DFT results

PBEsol predicts that Mg₂Zn₃O₅ in Cm has a unit cell volume (20 atoms) of 237.0 Å³ and a volume per atom of 11.85 Å³.

r2SCAN gives half-Heusler HfPtSn a unit cell volume of 255.4 Å³, a number of formula units Z of 4 and a volume per atom of 21.28 Å³.

revPBE+D3 predicts that Fe2As in P4/nmm has a unit cell volume of 72.84 Å³ and a number of formula units Z of 2.

MEAM (force field) predicts that Fe₉Co₂Mn in P4/mmm has a unit cell volume of 140.4 Å³ and a number of formula units Z of 1.